{"compound": "W₃RhP₂", "space_group": "P2₁/m", "method": "r2SCAN+rVV10", "cell volume [Å³]": 170.8, "number of atoms in the cell": 12}